## PbZn3Se2STe [Cm]
PET-MAD-S 1.6 (machine-learned potential) results
bulk modulus: 45 GPa

## CsCl-type ScCo
r²SCAN results
bulk modulus: 101 GPa

## AgCuGa2Te2Se2 [C2]
r2SCAN+rVV10 results
bulk modulus: 59 GPa

## Nb3MoAl2C2 [P3m1]
HSE results
bulk modulus: 195 GPa

## TiFeNi2 [P4/mmm]
r²SCAN results
bulk modulus: 186 GPa

## CoPd4Zn3 [I4/mmm]
r²SCAN results
bulk modulus: 165 GPa

## Zr3GeC [Cmcm]
r²SCAN results
bulk modulus: 153 GPa

## Sr2ScNi3As4 [P-4m2]
r²SCAN results
bulk modulus: 85 GPa

## VFeRhPt [Pmmm]
GGA-PBEsol results
remark: doubtful
bulk modulus: 240 GPa

## Ba2MnS3F2 [Pnma]
r²SCAN results
bulk modulus: 43 GPa

## K-phase YSiO2N [C2/c]
r²SCAN results
bulk modulus: 126 GPa

## VNiGe [Pnma]
GGA-PBEsol results
bulk modulus: 197 GPa

## EuAu2Si2 [I4/mmm]
r²SCAN results
bulk modulus: 104 GPa

## O3-KCrS2
r²SCAN results
bulk modulus: 61 GPa

## MoAl3Cu2 [P4/mmm]
PET-MAD-S 1.6 (machine-learned potential) results
bulk modulus: 138 GPa

## Ca3FeN3 [Cmcm]
r²SCAN results
bulk modulus: 94 GPa

## AgAuBi2O4 [C2/m]
GGA-PBEsol results
bulk modulus: 65 GPa

## Sr2PdAgIn4 [Amm2]
r²SCAN results
bulk modulus: 48 GPa

## Hf2Al3C4 [P63/mmc]
r²SCAN results
bulk modulus: 207 GPa

## Pt3Pd [Pm-3m]
PET-OMat-S (machine-learned potential) results
bulk modulus: 225 GPa

## Zr4FeGa [P4/mcc]
r²SCAN results
bulk modulus: 110 GPa

## In2TeS2 [I4_1md]
r2SCAN+rVV10 results
bulk modulus: 20 GPa

## LaB2C [R-3m]
r²SCAN results
bulk modulus: 142 GPa

## YVPd6 [P4/mmm]
r²SCAN results
bulk modulus: 156 GPa

## Ca2PtSi2 [Immm]
r²SCAN results
bulk modulus: 82 GPa

## La4YN5 [I4]
r²SCAN results
bulk modulus: 124 GPa

## Fe2Co [I4/mmm]
MACE-MPA-0 (machine-learned potential) results
bulk modulus: 220 GPa

## YAg2O4 [C2/c]
r²SCAN results
bulk modulus: 151 GPa

## Ca2ScBiO6 [R-3]
HSE results
bulk modulus: 134 GPa

## YSc5In6 [Immm]
r²SCAN results
bulk modulus: 69 GPa

## Mg4IrPtAl2 [P-6m2]
r²SCAN results
bulk modulus: 99 GPa

## Ti6Os5Zn [P4/mmm]
GGA-PBEsol results
bulk modulus: 233 GPa